Computed values

When a (110)-oriented type-II clathrate Ge surface [Fd-3m] (2 Ge termination above 3 Ge, from the bulk band edges) is calculated with DFT-HSE06, the surface electron affinity is 4.0 eV. As measured, Ge (diamond, Fd-3m) has a surface electron affinity of 4 eV (300 K).